DFT results

| crystal | symmetry | method | result |
|---|---|---|---|
| BaCaOTe | P6₃mc | LC-ωPBE | volume of the conventional unit cell (Z = 2) 246.2 Å³; volume per atom 30.78 Å³ |
| HfNiPtCu | I4̄m2 | r2SCAN | volume of the conventional unit cell 114.6 Å³; number of atoms in the cell 8 |
| Cs3FeO4 | Cmm2 | r2SCAN+U | volume of the conventional unit cell (Z = 2) 739.7 Å³; volume per atom 46.23 Å³ |
| Ti₅TeS₃ | Cm | PET-MAD-S 1.6 (machine-learned potential) | volume of the conventional unit cell (18 atoms) 313.9 Å³; volume per atom 17.44 Å³ |
| SrCaSn₂N₄ | P4mm | r2SCAN0 | volume of the conventional unit cell 126.8 Å³; number of atoms in the cell 8 |
| V₂Pd₅ | C2/c | MEAM (force field) | volume of the conventional unit cell 406.5 Å³; number of atoms in the cell 28 |
| ScSi2TaO8 | I-4 | PBE | volume of the conventional unit cell (24 atoms) 231.3 Å³; volume per atom 9.639 Å³ |
| Tl-2212 (Ba₂CaCu₂Tl₂O₈) | - | r2SCAN | volume of the conventional unit cell 443.7 Å³; number of atoms in the cell 30 |
| ScNiGe | Pnma | PBEsol | volume of the conventional unit cell 181.5 Å³; number of atoms in the cell 12 |
| Ge₃Se₇ | Cc | r2SCAN | volume of the conventional unit cell (Z = 4) 1202 Å³ |
| YZnAsO | P4/nmm | r2SCAN+rVV10 | volume of the conventional unit cell 135.8 Å³; number of atoms in the cell 8 |
| TlTe | R3m | vdW-DF-cx | volume of the conventional unit cell (hexagonal axes, Z = 6) 437.0 Å³ |